Simulation summary

According to r2SCAN+D3(BJ), InGaS2 (space group P21/m) (+0.8% biaxial strain in the (010) plane) has a computed lowest direct bandgap of 1.575 eV.
At the PBEsol+U level, magnesium selenate (space group Cmcm, No. 63) (in the MgMoO4 lattice) shows a computed lowest direct bandgap of 2.999 eV.
At the HSE06+D3(BJ) level, Hf2Sn3S10 (space group P-3m1) (+5.4% shear strain between [11-20] and [0001]) shows a computed lowest direct bandgap of 2.455 eV.
According to TASK, LiAgGa2S4 (space group I-42m) has a computed lowest direct bandgap of 2.720 eV.